formula  symmetry  theory  remark  result
ZrTiSi2  Amm2, No. 38  MS-PBEl  -  unit-cell volume 131.0 Å³; number of formula units Z 2
KTlPb2Cl6  R3  LDA  doubtful: it relaxed to a cell whose proportions differ from the given one's by over 8%  unit cell volume (hexagonal axes, 30 atoms) 897.3 Å³
Pt2NiCuAl5  P3m1, No. 156  MACE-MPA-0 (machine-learned potential)  -  unit cell volume 149.7 Å³; number of atoms in the cell 9
alpha-silver antimony disulfide  C2/c, No. 15  r²SCAN  -  conventional cell volume 777.0 Å³; number of atoms in the cell 32
WVS3Se  P3m1, No. 156  rVV10  -  conventional cell volume 113.4 Å³; number of formula units Z 1
Ti4SiC2Sb  P-6m2, No. 187  PBEsol  -  volume of the conventional unit cell 108.4 Å³; number of atoms in the cell 8
ZrNBr  Pmmn  rev-vdW-DF2  -  volume of the unit cell (Z = 2) 130.2 Å³; volume per atom 21.70 Å³
Al5N2As3  R3m, No. 160  HSE03  -  unit cell volume (hexagonal axes) 521.7 Å³; number of atoms in the cell 30; volume per atom 17.39 Å³
cobalt distannide  I4/mcm, No. 140  r²SCAN  -  volume of the conventional unit cell (12 atoms) 217.8 Å³; volume per atom 18.15 Å³
Sn3C2Ge  I-4m2, No. 119  r²SCAN  -  conventional cell volume 238.1 Å³; number of atoms in the cell 12
Ni2Pd4CuAg  P4/mmm, No. 123  r²SCAN  -  conventional cell volume 110.9 Å³; number of atoms in the cell 8
TaZn7Ge8As12P4  P1  r²SCAN  -  unit cell volume (32 atoms) 709.1 Å³; volume per atom 22.16 Å³